compound & space group & case & functional & remark & result \\
\hline
monoclinic Cd$_3$Te$_2$Se & Cc & vacant Te site, Wyck. 4a, frac. coords. 0.38 0.25 0.64 & DD-RSH-CAM & further charges may be stable & (+2/0) level relative to the valence band maximum 1.19 eV; (+2/0) level's depth below the conduction band minimum 0.69 eV \\
rhombohedral RbTlO$_2$ & R$\bar{3}$m & - & DFT-r2SCAN & - & rms atomic displacement of rubidium per Cartesian direction at 0 K 0.047 angstrom; rms atomic displacement of thallium per Cartesian direction at 0 K 0.031 angstrom; rms atomic displacement of oxygen per Cartesian direction at 0 K 0.061 angstrom \\
cubic ordered GaAs$_{0.875}$P$_{0.125}$ & F$\bar{4}$3m & T/K = 600 & DFT-r2SCAN & - & cubic force at classical thermal amplitudes (% of harmonic) 22; 100 × τ$_{4ph}$⁻¹/τ$_{total}$⁻¹ for heat-carrying modes 15 \\
Rb4La3YS8 & R-3m & at 300 K & r²SCAN+rVV10 & - & phonon frequency at which cumulative κ$_{lat}$ reaches 50% of the total 44 1/cm; phonon frequency at which cumulative κ$_{lat}$ reaches 90% of the total 95 1/cm \\
RbBrF2 & R-3m & - & DFT-r2SCAN & - & static dielectric constant ε$_0$ 5.1 \\
TeO$_2$(110)/YOF(0001) heterointerface & - & - & r²SCAN+rVV10 with HSE06 band edges & - & valence band offset (film relative to the substrate) 0.531 eV; conduction band offset (film relative to the substrate) -2.00 eV \\
monoclinic MgAl$_3$GeN$_5$ & Pm & - & DFT-r2SCAN & - & magnetic moment 0.00 Bohr magnetons per atom \\
monoclinic magnesium metaborate(100) surface & C2/c & - & DFT-r2SCAN & - & surface energy γ 0.40 J/m^2 \\
triclinic ordered Ba$_{0.5}$Sr$_{0.5}$Si$_2$O$_2$N$_2$ & P1 & - & DFT-r2SCAN & - & maximum Pockels coefficient r$_{max}$ 0.98 pm/V; largest product of the cubed refractive index and the Pockels coefficient 6.01 pm/V; highest n³r normalized by the relative permittivity in the field direction 0.54 pm/V \\
orthorhombic Ta$_7$B$_4$C$_4$ & Immm & - & DFT-r2SCAN & - & average partial charge on tantalum by Bader partitioning 1.69 e; average partial charge on boron by Bader partitioning -0.96 e; average partial charge on carbon by Bader partitioning -2.01 e \\
orthorhombic LaInSnGe & Pmmm & - & DFT-r2SCAN & - & orbital-resolved DOS at E$_F$ for La 5d (eV⁻¹ per La atom) 0.36; orbital-resolved DOS at E$_F$ for La 4f (eV⁻¹ per La atom) 0.17; orbital-resolved DOS at E$_F$ for In 5s (eV⁻¹ per In atom) 0.11; orbital-resolved DOS at E$_F$ for In 5p (eV⁻¹ per In atom) 0.23; orbital-resolved DOS at E$_F$ for Sn 5s (eV⁻¹ per Sn atom) 0.079; orbital-resolved DOS at E$_F$ for Sn 5p (eV⁻¹ per Sn atom) 0.32 \\
NaMg2AlS4 & Pmn21 & - & r²SCAN+rVV10 & - & ΔH$_f$ -1.52 eV per atom \\
orthorhombic palladium(IV) fluoride & Fdd2 & under biaxial strain of +0.8% in the (001) plane & r²SCAN+D3(BJ)-ATM & - & ΔE vs. the undeformed cell 0.504 meV/atom; direction-averaged in-plane stress σ$_{ip}$ (positive for tension) 0.822 GPa \\
tetragonal CoNiGa$_2$ & P4/mmm & - & DFT-r2SCAN & - & G 72 GPa; elastic modulus 191 GPa \\
monoclinic Mg$_4$Co$_2$In$_5$ & P2/m & - & DFT-r2SCAN & - & electric field gradient (EFG) V$_{zz}$ at cobalt nuclei -2.33 ×10²¹ V/m²; EFG asymmetry parameter η at the Co site 0.37; magnitude of C$_Q$(Co) 23.7 MHz; highest ν$_{NQR}$(Co) 5.00 MHz \\
orthorhombic Cu2HgSnTe2S2 & Fmm2, #42 & mobile electrons & HSE06+SOC & - & Seebeck coefficient S at T = 300 K and doping concentration 1e+18 cm⁻³ -287 μV/K; Seebeck coefficient S at T = 300 K and doping concentration 1e+19 cm⁻³ -126 μV/K; Seebeck coefficient S at T = 300 K and doping concentration 1e+20 cm⁻³ -43 μV/K \\
orthorhombic TlIrTeO$_6$ & Imma & - & DFT-r2SCAN & - & electron effective mass m$_n$* (density of states) 1.2 m_e; N$_C$ (300 K) 3.4e+19 cm⁻³; energy of the next same-spin conduction band above the lowest conduction band 0.13 eV; hole effective mass m$_p$* 2.3 m_e; m*$_{DOS}$,h 3.6 m_e; effective density of states in the valence band at 300 K 1.7e+20 cm⁻³ \\
orthorhombic KAlSb$_4$ & Pnma & - & r²SCAN+rVV10 & - & occupied Sb 5p band centre relative to the VBM -2.53 eV \\
tetragonal ordered Zr$_{0.5}$Ti$_{0.5}$O$_2$ & I$\bar{4}$m2 & - & DFT-PBEsol & - & cell volume per atom 12.7 Å³ per atom \\
Bi2InCrO6 & P21/c & - & r²SCAN+U & - & E above hull 45 meV/atom; mass per unit volume 8.91 g/cm3; formation energy with SOC -1.623 eV per atom \\
monoclinic K$_3$DyHo$_2$O$_6$ & C2/m & - & r²SCAN shifted to the HSE06 gap & - & refractive index n for 589 nm light polarised normal to (001) 1.78; index of refraction along b at a wavelength of 589 nm 1.86; real part of the refractive index for E ∥ a at 589 nm 1.86 \\
In2O3 & Pbcn & In vacancy & r²SCAN with HSE06 band edges & further charges may be stable & no. of unpaired e⁻ (charge +3) 0.00; no. of unpaired e⁻ (charge +2) 1; no. of unpaired e⁻ (charge +1) 0.00; no. of unpaired e⁻ (charge -1) 0.00; no. of unpaired e⁻ (charge -3) 0.00 \\
C15 CaIr2 & Fd-3m & - & DFT-r2SCAN & - & log-log slope of magnetic moment versus volume 2.94; K 180 GPa \\
orthorhombic Mg$_3$Cu$_4$Ge$_4$ & Immm & - & DFT-r2SCAN & - & wavelength of the dip in reflectivity 490 nm; R at the reflectance dip 46 % \\
tetragonal Tl$_2$TeBr$_6$ & P4/mnc & - & LAK & - & ΔH$_f$ -0.74 eV per atom \\
rhombohedral ordered In$_{0.75}$Al$_{0.25}$P & R3m & - & DFT-HSE06 & - & ΔH$_f$ -0.41 eV per atom \\
cubic CsVN$_2$ & Fd$\bar{3}$m & - & DFT-r2SCAN & - & shortest V–N bond length 1.80 angstrom; shortest Cs–N bond length 3.45 angstrom \\
non-crystalline Ta$_2$O$_5$ & - & Cr on the Ta site, avg. over sites & DFT-HSE06 & this method failed its lab check; a learned potential made the glass & (+1/0) level relative to the valence band maximum 1.46 eV; donor ionization energy (+1/0) 3.42 eV; acceptor ionization energy (0/−1) 1.92 eV; (0/−1) level's depth below the conduction band minimum 2.97 eV; (−1/−2) level relative to the valence band maximum 2.28 eV; (−1/−2) level's depth below the conduction band minimum 2.60 eV \\
monoclinic C$_4$H$_{18}$Cl$_3$GdN$_6$O$_8$ & C2/c & - & r²SCAN+rVV10 & - & hole effective mass along the b axis 11 m_e; hole mass 7° off the a-axis 15 m_e \\
orthorhombic Ta$_4$GeC$_2$ & Cmcm & - & DFT-r2SCAN & - & mean ε2 over 800–2500 nm (interband only, no Drude term) 49 \\
LaZnAs2 & - & (100) film, about 8 Å thick (on the ordered crystal's own axes) & DFT-PBEsol & - & near-Fermi-level density of states (DOS, window half-width ≈ 0.2 eV) 0.215 states/eV per atom \\
Hf2ZrC3 & P-3m1 & - & DFT-r2SCAN & - & orbital-resolved DOS at E$_F$ for Hf 5d (eV⁻¹ per Hf atom) 0.073; orbital-resolved DOS at E$_F$ for Zr 4d (eV⁻¹ per Zr atom) 0.086; orbital-resolved DOS at E$_F$ for C 2p (eV⁻¹ per C atom) 0.16 \\